[LDA] monoclinic NiAu₃₁Tl₁₅PbSb₄P₂₈ (space group Pm): cell volume (Z = 1) = 1648 Å³
[LDA] orthorhombic SnSiGe₂ (space group Pmn2₁): cell volume = 190.4 Å³, number of formula units Z = 2
[LAK] zinc-blende SiC: cell volume = 83.28 Å³, number of formula units Z = 4, volume per atom = 10.41 Å³
[r²SCAN+rVV10] Mn3Pd2 (space group Pmmm): cell volume = 145.8 Å³, number of formula units Z = 2
[PET-MAD-S 1.6 (machine-learned potential)] AgCu (space group Cmmm): cell volume = 231.0 Å³, number of atoms in the cell = 16
[GFN1-xTB (tight binding)] Ge2Si (space group P-3m1): cell volume = 140.7 Å³, number of formula units Z = 2
[SCAN] rhombohedral InB₆As₇ (space group R3): cell volume (hexagonal axes, 42 atoms) = 640.1 Å³
[r²SCAN+rVV10] tetragonal TlPb₄Se₅ (space group I4/mmm): cell volume (Z = 2) = 571.2 Å³
[r2SCAN] BaAu2F8 (space group I-4): cell volume = 719.4 Å³, number of atoms in the cell = 44
[r2SCAN] cubic Co₄AgSe₈ (space group F-43m): cell volume (52 atoms) = 1022 Å³, volume per atom = 19.66 Å³
[LDA] triclinic Ag₂In₂SeSTe₂ (space group P1): cell volume = 222.8 Å³, number of formula units Z = 1
[PBE] rhombohedral WTi₃C₄ (space group R-3m): cell volume (hexagonal axes) = 245.4 Å³, number of atoms in the cell = 24